rhombohedral Co18Ni14IrCu11 in R-3m, No. 166 by r2SCAN meta-GGA => unit cell volume (hexagonal axes) 1439 Å³, number of atoms in the cell 132
wurtzite BeS by HSE06 hybrid DFT => unit cell volume (Z = 2) 57.28 Å³